Q: What does PBEsol give for PaAl3 [P63/mmc]?
A: The bulk modulus B0 is 103 GPa.

Q: What does r²SCAN give for NbPN3 [Amm2]?
A: The bulk modulus B0 is 205 GPa.